First-principles data

trigonal GeSi$_{7}$C$_{7}$Sn (P3m1) by MACE-MPA-0 (machine-learned potential) -> conventional cell volume 195.3 Å³, number of formula units Z 1
monoclinic MgZn$_{4}$InAlO$_{8}$ (Pm) by r²SCAN -> conventional cell volume 345.6 Å³, number of formula units Z 2
trigonal TiSi$_{5}$C$_{6}$ (P3m1) by r²SCAN -> conventional cell volume 129.4 Å³, number of formula units Z 1
hexagonal LuAuGe (P6$_{3}$mc) by PW91 -> conventional cell volume 123.2 Å³, number of formula units Z 2, volume per atom 20.53 Å³
orthorhombic C$_{4}$N$_{6}$ (Cmce) by r²SCAN -> conventional cell volume 588.4 Å³, number of formula units Z 4, volume per atom 14.71 Å³
rhombohedral PbSi$_{4}$C$_{2}$Ge$_{3}$ (R3m) by GFN1-xTB (tight binding) -> conventional cell volume (hexagonal axes) 547.6 Å³, number of atoms in the cell 30
DyY2Mn9Pt2 (C2/m) by GGA-PBE -> conventional cell volume 451.4 Å³, number of formula units Z 2
Ca5Pd2Ge (I4/mcm) by r²SCAN -> conventional cell volume (Z = 4) 847.7 Å³
hexagonal BaRh$_{6}$SiAs$_{3}$ (P$\bar{6}$m2) by r²SCAN -> conventional cell volume 174.8 Å³, number of atoms in the cell 11, volume per atom 15.89 Å³
monoclinic BaSrAu (C2/m) by r2SCAN+rVV10 -> conventional cell volume (Z = 4) 452.6 Å³
trigonal RbGa$_{5}$SnP$_{6}$ (P3m1) by HSE -> conventional cell volume (13 atoms) 295.0 Å³
GeSe2 (P-3m1) by vdW-DF3-opt2 -> conventional cell volume (3 atoms) 68.24 Å³
monoclinic Zn$_{2}$Au$_{3}$TaO$_{6}$ (C2/m) by r²SCAN -> conventional cell volume (Z = 2) 312.2 Å³, volume per atom 13.01 Å³
hexagonal gadolinium chloride by GGA-PBEsol -> conventional cell volume 187.6 Å³, number of formula units Z 2
tetragonal Pb$_{3}$ZrTi$_{2}$O$_{9}$ (P4mm) by SevenNet-0 (machine-learned potential) -> conventional cell volume 213.5 Å³, number of atoms in the cell 15
ilmenite-type magnesium metastannate (R$\bar{3}$) by r²SCAN -> conventional cell volume (hexagonal axes, 30 atoms) 338.6 Å³
WTiMo2Te8 (Pmm2, no. 25) by rev-vdW-DF2 -> conventional cell volume 306.5 Å³, number of formula units Z 1, volume per atom 25.54 Å³
La2BiTe (Cmme) by PET-OMat-S (machine-learned potential) -> conventional cell volume (Z = 8) 1136 Å³
β-tungsten diphosphide by r2SCAN+rVV10 -> conventional cell volume (Z = 4) 176.3 Å³
La2Pd4SnSb3 (P-4m2) by r²SCAN -> conventional cell volume (Z = 1) 228.3 Å³
hexagonal titanium monoxide (P$\bar{6}$2m) by r²SCAN -> conventional cell volume (Z = 3) 61.56 Å³
rhombohedral Co$_{2}$BO$_{3}$F (R$\bar{3}$c) by PET-OMat-S (machine-learned potential) (remark: not the ground state) -> conventional cell volume (hexagonal axes, Z = 6) 699.7 Å³, volume per atom 16.66 Å³
Mg3BeSTe3 (R3m) by B3LYP -> conventional cell volume (hexagonal axes) 685.2 Å³, number of atoms in the cell 24
HfTi2TaO8 (Cmmm) by CHGNet 0.3.0 (machine-learned potential) -> conventional cell volume (Z = 2) 278.6 Å³